Calculations on Ta3RuV2N6 (P-6) with DFT-LDA yield a volume of the conventional unit cell of 121.9 Å³ and a number of atoms in the cell of 12. Calculations on P2S3 (#11) with PET-MAD-S 1.6+D3(BJ) (machine-learned potential) yield a unit-cell volume of 200.9 Å³ and a number of atoms in the cell of 10. Calculations on CaZn3SeTe3 (#160) with PET-MAD-S 1.6+D3(BJ) (machine-learned potential) yield a cell volume (hexagonal axes, 24 atoms) of 712.9 Å³. With HSE06+D3, we obtain for P8Se11S (#1) a cell volume of 526.1 Å³ and a number of atoms in the cell of 20. Calculations on Mn2Ni3Cu (#123) with BEEF-vdW yield a volume of the conventional unit cell (6 atoms) of 70.65 Å³. With MACE-MPA-0 (machine-learned potential), we obtain for LiIn3 (#221) a volume of the conventional unit cell (4 atoms) of 95.32 Å³. Calculations on Bi3SbSe6 (P21/m) with r2SCAN+rVV10 yield a unit cell volume (Z = 2) of 584.8 Å³. Calculations on Sr2Ga2TiTa2O10 (#44) with r²SCAN yield a unit-cell volume (34 atoms) of 496.7 Å³. With GGA-PBEsol, we obtain for Ti2Mo2C3 (#160) a unit cell volume (hexagonal axes, Z = 3) of 234.0 Å³. With GGA-PBEsol, we obtain for MgZn3S4 (#31) a unit cell volume (16 atoms) of 320.2 Å³. With PET-MAD-S 1.6 (machine-learned potential), we obtain for Y2ScIn2 (#127) a unit cell volume (Z = 2) of 273.5 Å³ and a volume per atom of 27.35 Å³. Calculations on In3AlSb4 (#215) with r2SCAN+rVV10 yield a cell volume V of 265.5 Å³ and a number of formula units Z of 1. With r²SCAN, we obtain for SmRh3 (P63/mmc) a unit cell volume of 418.8 Å³ and a number of formula units Z of 6. With r2SCAN+U, we obtain for VTcO4 (#7) a unit cell volume (12 atoms) of 124.2 Å³. With r²SCAN, we obtain for Mg4CuAl (#97) a unit cell volume of 231.5 Å³ and a number of atoms in the cell of 12. With r²SCAN, we obtain for Sn4GeSe5 (I4) a volume of the unit cell of 535.2 Å³, a number of formula units Z of 2 and a volume per atom of 26.76 Å³. With PET-OMat-S+D3(BJ) (machine-learned potential), we obtain for Bi3SbSeTe5 (#1) a conventional cell volume of 326.9 Å³ and a number of formula units Z of 1. With HSE, we obtain for V3TaN (#221) a unit cell volume of 61.97 Å³ and a number of formula units Z of 1. Calculations on A15 Ta3Au (Pm-3n) with GGA-PBEsol yield a unit-cell volume (Z = 2) of 138.8 Å³ and a volume per atom of 17.35 Å³. Calculations on GeO2 (#72) with GGA-PBEsol yield a unit-cell volume of 540.8 Å³ and a number of atoms in the cell of 36. With PET-OMat-S (machine-learned potential), we obtain for Cu5Fe (#65) a volume of the unit cell of 142.5 Å³ and a number of formula units Z of 2. Calculations on Ag2AlGaS2Te2 (#5) with GGA-PBEsol yield a unit cell volume of 398.9 Å³ and a number of formula units Z of 2. Calculations on WRu3NiSi5 (#99) with HSE yield a unit cell volume (10 atoms) of 123.1 Å³ and a volume per atom of 12.31 Å³. Calculations on InGa3Al2Sb6 (P3m1) with GGA-PBEsol yield a conventional cell volume of 356.9 Å³ and a number of atoms in the cell of 12.